DFT results

* AsOBr (C2, monoclinic): r²SCAN+rVV10 first-neighbor distance r(As–O) 1.78 angstrom, first-neighbor distance r(As–Br) 2.41 angstrom
* Cs2AgTaSe4 (Fddd): r²SCAN+rVV10 first-neighbor distance r(Ta–Se) 2.42 angstrom, first-neighbor distance r(Ag–Se) 2.64 angstrom, first-neighbor distance r(Cs–Se) 3.62 angstrom
* In6Co4Sr (Fmm2, orthorhombic): r2SCAN meta-GGA Co–Co nearest-neighbor distance 2.36 angstrom, first-neighbor distance r(Co–In) 2.57 angstrom, first-neighbor distance r(Sr–In) 3.32 angstrom
* NbSnTe2 (P-6m2, hexagonal): r²SCAN+rVV10 first-neighbor distance r(Nb–Te) 2.77 angstrom, first-neighbor distance r(Sn–Te) 3.13 angstrom
* Ca3RhC4 (C2/m): r2SCAN meta-GGA C–C nearest-neighbor distance 1.29 angstrom, first-neighbor distance r(Rh–C) 2.00 angstrom, first-neighbor distance r(Ca–C) 2.51 angstrom, first-neighbor distance r(Ca–Rh) 2.76 angstrom
* Bi3Ag (Imm2, orthorhombic): r²SCAN+rVV10 first-neighbor distance r(Ag–Bi) 3.00 angstrom
* MgHfPt2 (Cmcm): r2SCAN meta-GGA first-neighbor distance r(Hf–Pt) 2.76 angstrom, first-neighbor distance r(Mg–Pt) 2.80 angstrom
* ZrSrAs2 (R-3m, rhombohedral): r²SCAN+rVV10 first-neighbor distance r(Zr–As) 2.77 angstrom, first-neighbor distance r(Sr–As) 3.08 angstrom
* Nb3CrS6 (P6_322, hexagonal): r2SCAN meta-GGA first-neighbor distance r(Cr–S) 2.42 angstrom, first-neighbor distance r(Nb–S) 2.47 angstrom
* Si3O2Cl8 (Pnma, orthorhombic): r²SCAN+rVV10 first-neighbor distance r(Si–O) 1.61 angstrom, first-neighbor distance r(Si–Cl) 2.01 angstrom
* Sr2NiIrZn6 (R-3m): r2SCAN meta-GGA first-neighbor distance r(Ni–Zn) 2.30 angstrom, first-neighbor distance r(Ir–Zn) 2.46 angstrom, first-neighbor distance r(Sr–Zn) 3.33 angstrom
* FeNiF4 (Pnc2, orthorhombic): r²SCAN+U first-neighbor distance r(Ni–F) 2.00 angstrom, first-neighbor distance r(Fe–F) 2.03 angstrom
* Mg4RuIrGe2 (P-6m2): r2SCAN meta-GGA first-neighbor distance r(Ir–Ge) 2.46 angstrom, first-neighbor distance r(Ru–Ge) 2.46 angstrom, Mg–Mg nearest-neighbor distance 2.85 angstrom
* In5Cl9 (R-3c, rhombohedral): r²SCAN+rVV10 first-neighbor distance r(In–Cl) 2.43 angstrom
* Sn6Ti6Hf (P6/mmm, hexagonal): r2SCAN meta-GGA Ti–Ti nearest-neighbor distance 2.83 angstrom, first-neighbor distance r(Ti–Sn) 2.86 angstrom, first-neighbor distance r(Hf–Sn) 2.98 angstrom
* Tl2InBr5 (I4mm): r²SCAN+rVV10 first-neighbor distance r(In–Br) 2.51 angstrom, first-neighbor distance r(Tl–Br) 3.36 angstrom